{"formula": "Cs2CoS2", "sg": "Ibam", "xc": "r2SCAN+rVV10", "electron effective mass me* along the c direction [m_e]": 1.9, "electron effective mass along the b axis [m_e]": 14, "electron mass parallel to the a-axis [m_e]": 14}
{"formula": "CaNb2O6", "sg": "No. 12", "case": "positive charge carriers (holes)", "xc": "HSE06+SOC", "Seebeck coefficient (1e+18 cm⁻³ doping, 600 K) [μV/K]": 773, "Seebeck coefficient (1e+19 cm⁻³ doping, 600 K) [μV/K]": 575, "Seebeck coefficient (1e+20 cm⁻³ doping, 600 K) [μV/K]": 379, "Seebeck coefficient (1e+21 cm⁻³ doping, 600 K) [μV/K]": 202}
{"formula": "Cs3EuF7", "sg": "Cm", "xc": "r2SCAN shifted to the HSE06 gap", "refractive index along the c axis at 589 nm": 1.46, "nb(589 nm)": 1.60, "refractive index at 589 nm normal to the bc plane": 1.65}
{"formula": "Ca2PdSi2", "sg": "No. 127", "xc": "r2SCAN", "lightness in the CIE L*a*b* color space": 76, "a* (CIELAB colour)": 4, "CIE 1976 b* coordinate": -7, "CIE 1976 a,b chroma": 8}
{"formula": "BaSiN2", "sg": "Cmce", "xc": "perturbation theory (r2SCAN)", "high-frequency dielectric constant used as input to AMSET": 4.9}
{"formula": "CaMgPH", "sg": "No. 166", "xc": "PBEsol", "remark": "without LO-TO splitting", "highest optical phonon frequency at Γ [cm⁻¹]": 1129}
{"formula": "PdSb2", "sg": "No. 58", "xc": "r2SCAN", "Bader volume averaged over Pd sites [Å³]": 20.0, "Bader volume averaged over Sb sites [Å³]": 25.9}
{"formula": "Zr3IrPd2", "sg": "Cmmm", "xc": "r2SCAN", "electric field gradient (EFG) Vzz at palladium nuclei [×10²¹ V/m²]": 1.65, "Pd-site field-gradient asymmetry parameter": 0.66, "abs(CQ) for Pd [MHz]": 26.3, "maximum palladium nuclear quadrupole resonance (NQR) frequency [MHz]": 7.36}